{"compound": "MgZnSe2", "space_group": "Pmc21", "system": "Zn vacancy, in the growth that favours it most", "method": "r2SCAN+rVV10 with HSE06 band edges", "formation energy with Fermi level in mid gap [eV]": 1.49}
{"compound": "Na₃SbO₃", "space_group": "I4̄3m", "system": "interstitial H atom (Hᵢ), in the growth limit that most favours this defect", "method": "r2SCAN with HSE06 band edges", "formation energy with Fermi level in mid gap [eV]": 1.54}
{"compound": "Cu₂HgSnS₄", "space_group": "I4̄2m", "system": "N-on-S substitution (N_S), in the growth limit that most favours this defect", "method": "r2SCAN with HSE06 band edges", "formation energy with Fermi level in mid gap [eV]": 3.27}
{"compound": "TeO2", "space_group": "C2/c", "system": "F on O's site, in the growth that favours it most", "method": "r2SCAN+rVV10 with HSE06 band edges", "remark": "further charges may be stable", "formation energy with Fermi level in mid gap [eV]": 0.72}
{"compound": "diamond cubic Si", "space_group": "Fd-3m", "system": "Mg on Si's site, in the growth that favours it most", "method": "r2SCAN with HSE06 band edges", "remark": "further charges may be stable", "formation energy with Fermi level in mid gap [eV]": 2.94}
{"compound": "M'-type LuTaO₄", "system": "Mg-on-Lu substitution (Mg_Lu), in the growth limit that most favours this defect", "method": "r2SCAN with HSE06 band edges", "remark": "further charges may be stable", "formation energy with Fermi level in mid gap [eV]": 0.28}
{"compound": "YAG (Y3Al5O12)", "space_group": "Ia-3d", "system": "Ta on Y's site, in the growth that favours it most", "method": "r2SCAN with HSE06 band edges", "formation energy with Fermi level in mid gap [eV]": 0.10}
{"compound": "K₄Na₂Si₆O₁₅", "space_group": "C2/c", "system": "K self-interstitial (Kᵢ), in the growth limit that most favours this defect", "method": "r2SCAN with HSE06 band edges", "remark": "further charges may be stable", "formation energy with Fermi level in mid gap [eV]": -0.47}
{"compound": "RbH2PO3", "space_group": "P21/c", "system": "interstitial Li, in equilibrium with the phases into which the crystal would decompose", "method": "r2SCAN with HSE06 band edges", "remark": "further charges may be stable", "formation energy with Fermi level in mid gap [eV]": 1.14}
{"compound": "MgCuP", "space_group": "Pnma", "system": "vacancy on the Mg sublattice (V_Mg), in the growth limit that most favours this defect", "method": "r2SCAN with HSE06 band edges", "formation energy with Fermi level in mid gap [eV]": 0.44}
{"compound": "SrGeTeO₆", "space_group": "P312", "system": "N-on-O substitution (N_O), in the growth limit that most favours this defect", "method": "r2SCAN with HSE06 band edges", "formation energy with Fermi level in mid gap [eV]": 4.06}
{"compound": "Ba₂MgBi₂", "space_group": "Cmc2₁", "system": "Mg self-interstitial (Mgᵢ), in the growth limit that most favours this defect", "method": "r2SCAN+rVV10 with HSE06 band edges", "remark": "further charges may be stable", "formation energy with Fermi level in mid gap [eV]": 0.50}
{"compound": "TbErAg2Se4", "space_group": "Cmm2", "system": "Tb vacancy, in the growth that favours it most", "method": "r2SCAN with HSE06 band edges", "remark": "further charges may be stable", "formation energy with Fermi level in mid gap [eV]": 0.07}
{"compound": "WO₃", "space_group": "P2₁/c", "system": "interstitial H atom (Hᵢ), in the growth limit that most favours this defect", "method": "r2SCAN with HSE06 band edges", "formation energy with Fermi level in mid gap [eV]": -0.97}
{"compound": "SrSn2Cl6·5H2O", "space_group": "C2/c", "system": "erbium atom occupying a tin lattice site, μ_i fixed by the host's decomposition phases", "method": "r2SCAN+rVV10 with HSE06 band edges", "formation energy with Fermi level in mid gap [eV]": 1.93}
{"compound": "massicot (PbO)", "system": "Co-on-Pb substitution (Co_Pb), in the growth limit that most favours this defect", "method": "r2SCAN+rVV10 with HSE06 band edges", "formation energy with Fermi level in mid gap [eV]": 1.04}
{"compound": "In₃AsSe₃", "space_group": "Cm", "system": "P-on-Se substitution (P_Se), Wyckoff position 2a at (0.68, 0, 0.53), chemical potentials most favourable to the defect", "method": "r2SCAN+rVV10 with HSE06 band edges", "remark": "further charges may be stable", "formation energy with Fermi level in mid gap [eV]": 0.87}
{"compound": "6H-ZnS", "space_group": "P63mc", "system": "Cu on Zn's site, site 2b at 1/3 2/3 0.83, in the growth that favours it most", "method": "r2SCAN with HSE06 band edges", "remark": "further charges may be stable", "formation energy with Fermi level in mid gap [eV]": 0.04}
{"compound": "CdZnSe2", "space_group": "Cm", "system": "Al on Zn's site, site 2a at 0.49 0 0.48, in the growth that favours it most", "method": "r2SCAN+rVV10 with HSE06 band edges", "formation energy with Fermi level in mid gap [eV]": -0.43}
{"compound": "LiGeBO₄", "space_group": "I4̄", "system": "vacancy on the Ge sublattice (V_Ge), in the growth limit that most favours this defect", "method": "r2SCAN with HSE06 band edges", "formation energy with Fermi level in mid gap [eV]": 5.83}
{"compound": "BeSiAsP", "space_group": "I2₁2₁2₁", "system": "Nb-on-Si substitution (Nb_Si), in the growth limit that most favours this defect", "method": "r2SCAN with HSE06 band edges", "formation energy with Fermi level in mid gap [eV]": 2.58}
{"compound": "K₃NaTh₂O₆", "space_group": "C2/c", "system": "antisite K on the Na sublattice (K_Na), in the growth limit that most favours this defect", "method": "r2SCAN with HSE06 band edges", "formation energy with Fermi level in mid gap [eV]": 0.24}
{"compound": "Ca₂BiGaO₆", "space_group": "P2₁/c", "system": "Li-on-Ca substitution (Li_Ca), in equilibrium with the host's decomposition products", "method": "r2SCAN with HSE06 band edges", "remark": "further charges may be stable", "formation energy with Fermi level in mid gap [eV]": 1.97}
{"compound": "KScO2", "space_group": "R-3m", "system": "Pm on Sc's site, in the growth that favours it most", "method": "r2SCAN with HSE06 band edges", "formation energy with Fermi level in mid gap [eV]": 0.81}
{"compound": "CaCu2O4", "space_group": "I41/a", "system": "Y on Ca's site, in equilibrium with the phases into which the crystal would decompose", "method": "r2SCAN with HSE06 band edges", "remark": "further charges may be stable", "formation energy with Fermi level in mid gap [eV]": -0.83}
{"compound": "NdGa3(BO3)4", "space_group": "R32", "system": "Be on B's site, site 9e at 0.44 0 0.5, in the growth that favours it most", "method": "r2SCAN with HSE06 band edges", "remark": "further charges may be stable", "formation energy with Fermi level in mid gap [eV]": 0.52}
{"compound": "Ca(SCN)₂", "space_group": "C2/c", "system": "Li-on-Ca substitution (Li_Ca), in equilibrium with the host's decomposition products", "method": "r2SCAN with HSE06 band edges", "remark": "further charges may be stable", "formation energy with Fermi level in mid gap [eV]": 0.14}
{"compound": "Bi₂Se₂S", "space_group": "R3m", "system": "antisite S on the Se sublattice (S_Se), Wyckoff position 3a at (0, 0, 0.6), chemical potentials most favourable to the defect", "method": "r2SCAN+rVV10 with HSE06 band edges", "formation energy with Fermi level in mid gap [eV]": 0.04}
{"compound": "Ca₄GeN₄", "space_group": "P2₁/c", "system": "Ni-on-Ge substitution (Ni_Ge), in the growth limit that most favours this defect", "method": "r2SCAN with HSE06 band edges", "formation energy with Fermi level in mid gap [eV]": 2.08}
{"compound": "InSiP₃", "space_group": "Pnma", "system": "Se-on-P substitution (Se_P), 4c site (0.13, 0.25, 0.1), most favorable growth conditions for this defect", "method": "r2SCAN with HSE06 band edges", "formation energy with Fermi level in mid gap [eV]": 0.69}
{"compound": "In3AlSb4", "space_group": "P-43m", "system": "In on Al's site, in the growth that favours it most", "method": "r2SCAN+rVV10 with HSE06 band edges", "formation energy with Fermi level in mid gap [eV]": -0.08}
{"compound": "Al₂MoO₆", "space_group": "P4₂/mnm", "system": "interstitial H atom (Hᵢ), in the growth limit that most favours this defect", "method": "r2SCAN with HSE06 band edges", "remark": "further charges may be stable", "formation energy with Fermi level in mid gap [eV]": -0.68}